DFT results

We ran r2SCAN on Sn4S5TeSe2 [Cm] and found that its volume of the conventional unit cell is 623.3 Å³ and its number of atoms in the cell is 24.
We ran PET-OMat-S (machine-learned potential) on Li4SrPb3N4 [I-42m] and found that its volume of the conventional unit cell is 421.8 Å³, its number of atoms in the cell is 24 and its volume per atom is 17.57 Å³.
We ran r2SCAN+D3(BJ) on Bi4Sn3O12 [I4/mmm] and found that its volume of the conventional unit cell is 517.6 Å³ and its number of atoms in the cell is 38.
When ScHfNO2 [I212121] is calculated with r2SCAN, the volume of the conventional unit cell (Z = 4) is 243.8 Å³.
When Pb2Si2CGe3 [Pm] is calculated with PBE+D3, the volume of the conventional unit cell is 188.0 Å³, the number of formula units Z is 1 and the volume per atom is 23.50 Å³.
We ran PET-OMAD-S (machine-learned potential) on CuAg [P-6m2] and found that its volume of the conventional unit cell is 28.39 Å³ and its number of atoms in the cell is 2.
When YCu [Pm-3m] is calculated with PET-MAD-S 1.6 (machine-learned potential), the volume of the conventional unit cell is 41.57 Å³, the number of atoms in the cell is 2 and the volume per atom is 20.78 Å³.
We ran PBEsol on SrCdCu4O6 [Pmm2] and found that its volume of the conventional unit cell (Z = 1) is 149.1 Å³.
When NaMnWBr6 [P312] is calculated with r2SCAN+U, the volume of the conventional unit cell is 245.2 Å³ and the number of atoms in the cell is 9.
We ran r2SCAN on Nb2Mo2Se3S3 [Pm] and found that its volume of the conventional unit cell is 186.9 Å³ and its number of formula units Z is 1.
When PdIn [P6/mmm] is calculated with r2SCAN, the volume of the conventional unit cell (Z = 3) is 121.8 Å³.
When WMo2Si6 [C222] is calculated with rSCAN, the volume of the conventional unit cell (Z = 2) is 239.9 Å³.
When CoSn2O6 [Pbcn] is calculated with r2SCAN+U+rVV10, the volume of the conventional unit cell (Z = 4) is 383.8 Å³.
We ran rigid-ion Morse (force field) on Li2TiO3 [Immm] and found that its volume of the conventional unit cell is 106.0 Å³, its number of formula units Z is 2 and its volume per atom is 8.832 Å³.
We ran r2SCAN on L11 PtCu and found that its volume of the conventional unit cell (hexagonal axes, Z = 3) is 81.70 Å³.
When LaRh2B2O [I4/mmm] is calculated with PBEsol, the volume of the conventional unit cell is 148.9 Å³ and the number of atoms in the cell is 12.
We ran BEEF-vdW on TaRu2CrN4 [R3m] and found that its volume of the conventional unit cell (hexagonal axes) is 246.8 Å³ and its number of formula units Z is 3.
We ran r2SCAN on BaLa3Ru7IrB8 [P-1] and found that its volume of the conventional unit cell (40 atoms) is 613.6 Å³.
We ran r2SCAN on NaAu3 [R-3m] and found that its volume of the conventional unit cell (hexagonal axes) is 730.4 Å³ and its number of formula units Z is 9.
When KLaS2 [R-3m] is calculated with r2SCAN, the volume of the conventional unit cell (hexagonal axes) is 350.1 Å³, the number of formula units Z is 3 and the volume per atom is 29.17 Å³.
When BeCo2Al6O12 [R-3m] is calculated with r2SCAN+U, the volume of the conventional unit cell (hexagonal axes, 126 atoms) is 1150 Å³ and the volume per atom is 9.130 Å³.
We ran PET-MAD-S 1.6 (machine-learned potential) on CaMg3Au4 [P4/mmm] and found that its volume of the conventional unit cell (8 atoms) is 153.7 Å³.
We ran BEEF-vdW on Ca3Ag3PSb2 [P-62m] and found that its volume of the conventional unit cell (Z = 1) is 219.2 Å³.
We ran MACE-MPA-0 (machine-learned potential) on In2Ga6P6SbAs [P1] and found that its volume of the conventional unit cell is 378.2 Å³ and its number of atoms in the cell is 16.